DFT results

## YZr2Rh3 (P4/mmm)
DFT (r2SCAN) results
bare Drude plasma energy: 5.29 eV
minimum Drude plasma frequency over polarization directions: 5.07 eV
energy of the lowest plasmon mode: 11.41 eV
plasmonic figure of merit −ε′/ε″ at 633 nm: 0.06
solar absorptance of an opaque sample: 44 %
fraction of daylight transmitted by a 10-nm-thick film: 36 %

## orthorhombic HfIrPt (Cmcm)
DFT (r2SCAN) results
bare Drude plasma energy: 4.40 eV
minimum Drude plasma frequency over polarization directions: 3.77 eV
energy of the lowest plasmon mode: 13.82 eV
solar absorptance of an opaque sample: 46 %
fraction of daylight transmitted by a 10-nm-thick film: 23 %
spectral extent of optical hyperbolicity: 0.00 eV